Simulation summary

CsRbCaCl4 (space group I4mm), under biaxial strain of -2.4% in the (001) plane by PET-OMat-S (machine-learned potential) → strain-induced change in total energy 5.626 meV atom⁻¹, half-trace of the in-plane stress tensor (compression negative) -1.113 GPa
Ga6AlAsSb6 (space group Imm2), ε_[100] = -0.5%, uniaxial by PET-OMAD-S (machine-learned potential) → strain-induced change in total energy 0.147 meV atom⁻¹, uniaxial stress σ (positive in tension) -0.358 GPa
MoO3-II (space group P21/m), under uniaxial strain of +1.5% in the [001] direction, other dimensions fixed by r2SCAN+rVV10 → strain-induced change in total energy 0.389 meV atom⁻¹, uniaxial stress σ (positive in tension) 0.623 GPa
TeSe3O (space group P1), +3% uniaxial strain along [010] by PET-OMAD-S (machine-learned potential) → strain-induced change in total energy 1.606 meV atom⁻¹, uniaxial stress σ (positive in tension) 0.698 GPa